Within r²SCAN + SOC, p-type conduction in AuSr2Sb [No. 225] (remark: The undoped crystal's own electrons and holes change the coefficient by 10 μV/K or more up to 10¹⁸ per cm³ at 600 K and up to 10¹⁹ at 900 K, and the second set's often at heavier doping and lower temperature too. Those values hang on the gap, and on giving electrons and holes the same relaxation time. r2SCAN usually makes a gap too narrow. HSE06 gives these bands a gap of 0.70 eV) is found to have a Seebeck coefficient at 300 K (doping 1e+18 per cm³) of 466 μV/K, a Seebeck coefficient at 300 K (doping 1e+19 per cm³) of 271 μV/K, a Seebeck coefficient at 300 K (doping 1e+20 per cm³) of 110 μV/K and a Seebeck coefficient at 300 K (doping 1e+21 per cm³) of 51 μV/K.